With r2SCAN meta-GGA, we obtain for Ca2PtAlO6 [P21/c] (at 600 K) (remark: metallic, and in good metals electrons carry most of the heat; the lattice part leaves out scattering by electrons, so may be too high) a lattice thermal conductivity (a) of 3.7 W/(m K), a lattice thermal conductivity (b) of 3.9 W/(m K) and a lattice thermal conductivity (c) of 4.2 W/(m K).
With r²SCAN shifted to the HSE06 gap, we obtain for ZnNa$_{2}$SiO$_{4}$ [Pna2$_{1}$] a refractive index at 589 nm (along a) of 1.61, a refractive index at 589 nm (along b) of 1.60 and a refractive index at 589 nm (along c) of 1.60.
Calculations on Mn$_{4}$WHf [P$\bar{3}$m1] with r2SCAN meta-GGA yield a volume of 12.9 Å³ per atom.
Calculations on SrTiTeO6 [P-31c] with r2SCAN meta-GGA yield a rms displacement along one axis at 0 K (Sr) of 0.042 Å, a rms displacement along one axis at 0 K (Ti) of 0.042 Å, a rms displacement along one axis at 0 K (Te) of 0.031 Å and a rms displacement along one axis at 0 K (O) of 0.057 Å.
With r²SCAN+U and HSE06, we obtain for NbFeF$_{6}$ [P$\bar{1}$] an electronic permittivity of 2.39, an ionic permittivity of 4.03, a refractive index of 1.55, a birefringence of 0.037, a reflectance below the gap of 0.046 and an electronic polarisability of 8.62 Å³ per formula unit.
With r2SCAN meta-GGA, we obtain for V$_{2}$CrS$_{4}$ [C2/m] a nearest neighbours (V–S) of 2.36 Å and a nearest neighbours (Cr–S) of 2.40 Å.
With r²SCAN+rVV10, we obtain for LiAsF$_{6}$·3H$_{2}$O [P6$_{3}$mc] a rms displacement along one axis at 298 K (Li) of 0.146 Å, a rms displacement along one axis at 298 K (H) of 0.282 Å, a rms displacement along one axis at 298 K (As) of 0.139 Å, a rms displacement along one axis at 298 K (O) of 0.151 Å and a rms displacement along one axis at 298 K (F) of 0.190 Å.
With MACE-MPA-0 (machine-learned potential), we obtain for PdErSb [F$\bar{4}$3m] a volume of 23.5 Å³ per atom.